Within r2SCAN+rVV10, CuFe2HfC2O4F12 in C2/c is found to have a unit cell volume (Z = 4) of 1197 Å³. Ge3 O8 Si1 in R3̄, No. 148 was studied in DFT (LDA), where its cell volume (hexagonal axes, 36 atoms) equals 295.0 Å³. Within PET-OMat-S (machine-learned potential), Cu4 W1 in I4/m, No. 87 is found to have a unit-cell volume of 127.3 Å³ and a number of formula units Z of 2. Within DFT-PBEsol, Hf1 N4 Zr7 in P3m1, No. 156 is found to have a unit cell volume of 190.4 Å³, a number of formula units Z of 1 and a volume per atom of 15.86 Å³.